Calculated properties

Calculations on Ga5Li7Pd4 (space group P-43m, cubic) with r²SCAN yield a photon-energy span of the hyperbolic band of 0.00 eV, a chroma in the L*a*b* color space of 10, a L* colour parameter of 87, an a* (redness/greenness) of 8, a b* of 6 and a minimum plasma frequency over polarization directions of 6.37 eV. Calculations on OII-HfO2 with DD-r2SCANH with spin-orbit coupling yield a theoretical bandgap of 5.52 eV. As measured, HfO2 (phase not stated) has a band gap of 6.0 eV (gate dielectric). With r2SCAN+rVV10, we obtain for YThTe4I (space group Pmm2) a mass density of 5.82 g/cm3 and a cohesive energy per atom of 4.49 eV/atom. Calculations on Ag2Bi2SeS3 (space group R-3m) with r²SCAN yield a magnetization M of 0.00 μ_B/atom.